Cs3ScCl6 (space group C2/c) was studied in r²SCAN+rVV10, where its distance to the convex hull equals 5 meV atom⁻¹, its cohesive energy (E_coh) equals 3.94 eV atom⁻¹ and its crystal density equals 3.33 g/cc. Measurements on ZnSe (P63mc) find a density of 5.266 g/cm³ (wurtzite). Measurements on ZnSe (zincblende, F-43m) find a cohesive energy of 2.7 eV per atom. Within DFT (r2SCAN), wurtzite ZnSe (space group P63mc) is found to have a distance to the convex hull of 0.0 meV atom⁻¹, a cohesive energy (E_coh) of 2.85 eV atom⁻¹ and a crystal density of 5.27 g/cc. Within DFT (r2SCAN), CsIrTaO6 (space group Imma) is found to have a distance to the convex hull of 12 meV atom⁻¹, a cohesive energy (E_coh) of 5.57 eV atom⁻¹, a crystal density of 7.23 g/cc and a formation energy with SOC of -1.936 eV atom⁻¹. In experiments on YS2 (phase not stated), the density is 4.35 g/cm³ (x-ray). Within DFT (r2SCAN), YS2 (space group Pnma) is found to have a distance to the convex hull of 24 meV atom⁻¹, a cohesive energy (E_coh) of 5.33 eV atom⁻¹ and a crystal density of 4.18 g/cc.